First-principles data

orthorhombic La<sub>2</sub>Rh<sub>5</sub>B<sub>4</sub> [Fmmm, orthorhombic]
functional: PET-OMAD-S (machine-learned potential)
cell volume (44 atoms): 612.9 Å³

cubic CaCu<sub>6</sub>O<sub>8</sub> [Fm-3m, cubic]
functional: r2SCAN
conventional cell volume (60 atoms): 767.4 Å³

wurtzite LiCl
functional: PBE
unit cell volume: 84.21 Å³
number of atoms in the cell: 4
volume per atom: 21.05 Å³

orthorhombic TaAlB<sub>4</sub> [Immm, orthorhombic]
functional: r2SCAN
unit-cell volume: 106.4 Å³
number of formula units Z: 2

tetragonal BaSrCa<sub>2</sub>Pt [P4/mmm, tetragonal]
functional: r2SCAN
cell volume V (Z = 1): 202.7 Å³

tetragonal BaMg<sub>4</sub>Ge<sub>2</sub>Si [P4/mmm, tetragonal]
functional: r2SCAN
cell volume: 186.2 Å³
number of atoms in the cell: 8
volume per atom: 23.27 Å³

trigonal SrSn<sub>2</sub>Ge<sub>2</sub> [P-3m1, trigonal]
functional: HSE06
unit cell volume (Z = 1): 140.4 Å³
volume per atom: 28.07 Å³

orthorhombic SrHgTa<sub>2</sub>O<sub>7</sub> [Imma, orthorhombic]
functional: HSE06
volume of the unit cell: 587.8 Å³
number of formula units Z: 4

rock-salt YAs
functional: PET-OMat-S (machine-learned potential)
unit cell volume: 198.2 Å³
number of formula units Z: 4

monoclinic Ca<sub>3</sub>NbO<sub>6</sub> [P2<sub>1</sub>, monoclinic]
functional: r2SCAN
unit cell volume (Z = 2): 265.8 Å³

La6SiPb2 [Amm2]
functional: r2SCAN
cell volume V: 586.5 Å³
number of formula units Z: 2
volume per atom: 32.59 Å³

tetragonal CuSe [P4/nmm, tetragonal]
functional: r2SCAN+D3(BJ)
unit-cell volume (Z = 2): 74.39 Å³